First-principles data

According to r²SCAN+SOC, tetragonal ZnAu2InBa in I-4m2 has a N(E) within ~0.2 eV of EF of 0.493 states/eV per atom.